Calculated properties

* hexagonal TlMo$_3$Se$_3$ (P6$_3$/m): r2SCAN total magnetic moment per formula unit 0.00 μ_B
* CoPd2 (I4/mcm): PBE total magnetic moment per formula unit 2.6 μ_B
* rhombohedral Zn$_2$Cr$_4$SeS$_7$ (R3m): r2SCAN total magnetic moment per formula unit 12.00 μ_B
* rhombohedral FeCo$_2$Ni$_4$ (R3m): r2SCAN (remark: another spin order may be lower) total magnetic moment per formula unit 9.37 μ_B
* cubic Cs$_2$NaAgCl$_6$ (Fm$\bar{3}$m): r2SCAN+rVV10 total magnetic moment per formula unit 0.00 μ_B
* MgAl10O16 (Cm): r2SCAN total magnetic moment per formula unit 0.00 μ_B
* CaCoO2 (P4/mmm): BLYP+U (remark: another spin order may be lower) total magnetic moment per formula unit 2.59 μ_B
* tetragonal Sr$_2$RuPbO$_6$ (I4/m): r2SCAN (remark: another spin order may be lower) total magnetic moment per formula unit 2.50 μ_B
* Cr25Ge3 (P-4m2): r2SCAN total magnetic moment per formula unit 1.97 μ_B
* RuBr3 (P63/mcm): r2SCAN+rVV10 total magnetic moment per formula unit 0.3 μ_B
* NdRe6Si2 (I4/mmm): PBEsol (remark: 4f moments left out) total magnetic moment per formula unit 0.00 μ_B
* rhombohedral RuCu (R$\bar{3}$m): r2SCAN total magnetic moment per formula unit 0.00 μ_B
* Mg2MnNbO6 (P1): r2SCAN+U total magnetic moment per formula unit 0.00 μ_B
* FeCo3Pt (P21/m): mBEEF total magnetic moment per formula unit 8.90 μ_B
* monoclinic Li$_2$VO$_2$ (C2/m): PBEsol total magnetic moment per formula unit 0.00 μ_B
* rhombohedral Ho$_3$Mg$_2$Sb$_4$ (R$\bar{3}$m): r2SCAN (remark: 4f moments left out) total magnetic moment per formula unit 0.00 μ_B
* orthorhombic Li$_4$Ca$_3$P$_4$ (Immm): HSE06 total magnetic moment per formula unit 0.00 μ_B
* cubic CsPb (Pm$\bar{3}$m): PBE total magnetic moment per formula unit 0.00 μ_B
* 2H-WSe$_2$ (P6$_3$/mmc): optB86b-vdW total magnetic moment per formula unit 0.00 μ_B
* monoclinic Ag$_2$FeSnSe$_2$S$_2$ (Pc): TM (remark: not the ground state) total magnetic moment per formula unit 4.00 μ_B
* monoclinic Li$_2$Mn$_3$VO$_8$ (C2/m): PBE (remark: another spin order may be lower) total magnetic moment per formula unit 5.18 μ_B
* triclinic GeTeS (P$\bar{1}$): r2SCAN+rVV10 total magnetic moment per formula unit 0.00 μ_B
* monoclinic Pd$_7$Ga$_2$O$_{10}$ (C2/m): r2SCAN total magnetic moment per formula unit 0.00 μ_B
* cubic InNbF$_6$ (Fm$\bar{3}$m): PBE total magnetic moment per formula unit 0.00 μ_B